DFT results

Calculations on NaScPo2 [R-3m] with r2SCAN+rVV10 yield an energy above the convex hull of 0.0 meV/atom, an E_coh of 3.68 eV atom⁻¹, a ρ_calc of 6.57 g/cm³ and a DFT+SOC formation energy of -1.021 eV atom⁻¹.
With DD-r2SCANH, we obtain for GaHg2NaS4 [I-42m] a computed Eg of 1.90 eV.
Calculations on a CuIn3Sb2Te2(114) slab [P-4m2] with r²SCAN yield a surface energy of 0.38 J m-2.
Calculations on In5LaRe [P4/mmm] with PBEsol yield an optical reflectivity at a wavelength of 589 nm of 53.58 %, a refractive index at 589 nm of 3.793, an extinction coefficient at 589 nm of 3.116, a refractive index at 193 nm of 0.922 and an extinction coefficient at 193 nm of 2.472.
Calculations on AlMn2Ru [F-43m] with r²SCAN yield a ΔHf of -0.39 eV atom⁻¹.
Calculations on Nd32RhBi15Sb16 [Pm-3m] with r²SCAN yield a shear modulus of 35 GPa and an E of 87 GPa.
Calculations on monoclinic Cu2SiS3 [Cc] with PET-OMat-S (machine-learned potential) yield a mean atomic volume of 17.8 Å³ per atom.
With r2SCAN+rVV10, we obtain for orthorhombic Y3Ge5(001) on top of tetragonal InGaAs2(112) [zincblende (110)] (remark: this method failed a lab check: work of separation) a work of separation (WoS) of 0.943 J m-2.